{"formula": "Cs4Ag2TiWS8", "sg": "C2", "xc": "HSE06", "theoretical density [g cm⁻³]": 3.87}
{"formula": "Sr11LaFe6Mo6O36", "sg": "P1", "xc": "r²SCAN+U", "average volume per atom [Å^3/atom]": 12.4}
{"formula": "monoclinic lanthanum copper molybdenum oxide La4Cu3MoO12", "sg": "P21/m", "xc": "r²SCAN", "net magnetic moment μ [Bohr magnetons per atom]": 0.00}
{"formula": "Ge1−xSnx (x = 0.125)/Si (substrate: Ge(110))", "xc": "HSE06 + spin-orbit coupling", "conduction band offset ΔE_c (positive if lower in the first layer) [eV]": -0.255, "valence band offset ΔE_v (positive if lower in the second layer) [eV]": 0.835, "theoretical energy gap of the first layer [eV]": 0.266, "theoretical energy gap of the second layer [eV]": 0.845}
{"formula": "tetragonal Sn4PSe3", "sg": "I4/mmm", "xc": "r²SCAN+rVV10", "stiffness coefficient c11 [GPa]": 140, "stiffness coefficient c12 [GPa]": 31.3, "stiffness coefficient c13 [GPa]": 19.5, "stiffness coefficient c33 [GPa]": 127, "stiffness coefficient c44 [GPa]": 15.8, "stiffness coefficient c66 [GPa]": 16.8}
{"formula": "amorphous SiC:H (31 at.% Si, 60 at.% C and 9 at.% H, mass density 2.423 g cm⁻³)", "xc": "r²SCAN+rVV10", "remark": "a learned potential made the glass", "Young's modulus (Y) [GPa]": 198, "average bond distance [Å]": 1.791, "energy of formation ΔE_f [eV atom⁻¹]": 0.375, "hydrostatic pressure P [GPa]": -0.71}
{"formula": "monoclinic Ca5B3O9F", "sg": "Cm", "case": "O vacancy defect, Wyck. 4b, frac. coords. 0.43 0.23 0.24", "xc": "r²SCAN with HSE06 band edges", "remark": "further charges may be stable", "zero-phonon line energy E_ZPL for capture of an electron by the defect with charge +2 [eV]": 3.10, "reorganization energy for electron capture by the q = +2 defect [eV]": 2.12, "emission maximum assuming radiative electron capture by a center of charge +2 [eV]": 0.98, "FWHM at room temperature of the luminescence from electron capture by a centre of charge +2 [eV]": 0.86}
{"formula": "fluornatrocoulsellite (AlMg3CaNa3F14)", "case": "electrons in the conduction band", "xc": "r²SCAN + spin-orbit coupling", "thermopower S with 1e+18 carriers/cm³ at 600 K [μV K⁻¹]": -510, "thermopower S with 1e+19 carriers/cm³ at 600 K [μV K⁻¹]": -313, "thermopower S with 1e+20 carriers/cm³ at 600 K [μV K⁻¹]": -133}
{"formula": "monoclinic potassium uranium tantalum oxide K2U3TaO12", "sg": "C2/m", "xc": "r²SCAN+U shifted to the HSE06 gap", "long-wavelength index of refraction": 1.93, "ε_inf": 3.74, "589 nm refractive index": 1.99, "birefringence in the long-wavelength limit": 0.017, "optical anisotropy Δn (589 nm)": 0.016, "Abbe number": 21}
{"formula": "triclinic CdMgSi2SbAs3", "sg": "P1", "xc": "Hartree-Fock", "bulk elastic modulus [GPa]": 65}
{"formula": "triclinic strontium platinum zinc antimonide SrPt4ZnSb", "sg": "P-1", "case": "neutral interstitial Pt, 42-atom supercell, referenced to the pure elements", "xc": "r²SCAN+SOC", "remark": "doubtful: it includes the strain energy of another functional's geometry", "formation energy E_f [eV]": 2.38}
{"formula": "rhombohedral zinc indium gallium oxide Zn3InGaO6", "sg": "R3m", "case": "F-for-O substitution, 3a site at x = 0, y = 0, z = 0.57, growth conditions giving the lowest defect formation energy", "xc": "r²SCAN with HSE06 band edges", "formation energy in the +1 charge state with the Fermi level at the valence band maximum [eV]": -2.35, "formation energy in the 0 charge state with the Fermi level at the valence band maximum [eV]": 0.41}